| compound | space group | method | result |
|---|---|---|---|
| francium copper oxide (Fr2CuO2) | I4/mmm | r2SCAN+rVV10 | computed band gap 0.00 eV |
| Na2Ru2Ge2B | I4/mmm | r²SCAN | volume 17.8 Å³ per atom |
| magnesium zinc oxide (MgZnO2) | R-3m | r²SCAN | mean Bader charge (Mg) 1.75 e; mean Bader charge (Zn) 1.32 e; mean Bader charge (O) -1.53 e |
| Ta6W5Ir | Immm | the bands' velocities (r2SCAN, with PBEsol's spin-orbit correction) | plasma energy in r2SCAN, with any correction for spin-orbit coupling 5.20 eV |